Calculations on Zn₈Se₃STe₄ (I-4m2) with PET-OMAD-S (machine-learned potential) yield a cell volume of 790.0 Å³, a number of atoms in the cell of 32 and a volume per atom of 24.69 Å³. With HSE, we obtain for MoNi₂ (P6/mmm) a cell volume of 35.48 Å³, a number of formula units Z of 1 and a volume per atom of 11.83 Å³. Calculations on Mg₄NSbI₂ (I-4m2) with SevenNet-0 (machine-learned potential) yield a unit-cell volume of 395.6 Å³, a number of formula units Z of 2 and a volume per atom of 24.73 Å³. Calculations on strontium hydride chloride (SrHCl) (P4/nmm) with WC yield a volume of the conventional unit cell of 113.9 Å³, a number of formula units Z of 2 and a volume per atom of 18.99 Å³. With DFT-LDA, we obtain for SrRu₂SiP (I4mm) a unit cell volume of 168.6 Å³, a number of formula units Z of 2 and a volume per atom of 16.86 Å³. With r²SCAN+rVV10, we obtain for MgTeO₄ (P2/c) a unit cell volume (12 atoms) of 130.8 Å³. Calculations on Ca₆HfSe₇S (I4mm) with r²SCAN yield a unit-cell volume (30 atoms) of 804.2 Å³. With GGA-PBEsol, we obtain for ordered AlAs₀.₄Sb₀.₆ (I-4m2) a unit-cell volume (20 atoms) of 533.0 Å³. With MACE-MPA-0+D3(BJ) (machine-learned potential), we obtain for BiSbOS₂ (P4/nmm) a unit cell volume of 207.7 Å³ and a number of formula units Z of 2. Calculations on NdV₆Co₆ (P6/mmm) with GGA-PBE yield a conventional cell volume (13 atoms) of 169.3 Å³. Calculations on 2H-tantalum ditelluride with rev-vdW-DF2 yield a volume of the conventional unit cell of 162.2 Å³ and a number of atoms in the cell of 6. With r²SCAN+rVV10, we obtain for C₁₀H₉ClN₂O₆ (P-1) a conventional cell volume (56 atoms) of 575.1 Å³. Calculations on HgSnBiAs (I2₁2₁2₁) with HSE yield a volume of the unit cell (16 atoms) of 527.4 Å³. Calculations on La3ScGe3 (P-62m) with r²SCAN yield a cell volume V of 190.5 Å³, a number of atoms in the cell of 7 and a volume per atom of 27.22 Å³. Calculations on β-quartz silica with MACE-MPA-0 (machine-learned potential) yield a volume of the conventional unit cell (Z = 3) of 125.9 Å³. Calculations on post-perovskite gallium(III) oxide with GFN1-xTB (tight binding) yield a unit cell volume of 205.7 Å³, a number of atoms in the cell of 20 and a volume per atom of 10.28 Å³.